crystal	symmetry	theory	result
LaMnFeGe2	I-4m2	HSE06	computed VBM–CBM gap 0.0 eV
orthorhombic LaS<sub>2</sub>	-	r²SCAN shifted to the HSE06 gap	static refractive index n(0) 2.70; high-frequency dielectric constant ε<sub>∞</sub> 7.27; optical constant n at 589 nm 2.93; double refraction at long wavelengths 0.239; birefringence (λ = 589 nm) 0.372; direct-transition absorption onset at α = 1 × 10⁴ cm⁻¹ 2.81 eV